{"formula": "HfGe2", "sg": "Cmcm", "case": "+2% uniaxial strain along [001]", "xc": "DFT (r2SCAN)", "maximum first-shell Hf–neighbour separation r_max [Å]": 3.103, "average transverse strain [%]": -0.628}